| crystal | symmetry | system | functional | Eb (energy released on pairing) for (Ba_Hf-Mg_Hf)[-4] formed from Ba_Hf[-2] + Mg_Hf[-2] [eV] |
|---|---|---|---|---|
| monoclinic HfO2 | No. 14 | magnesium–barium defect pair (Mg_Hf–Ba_Hf) | HSE06 hybrid DFT | -0.31 |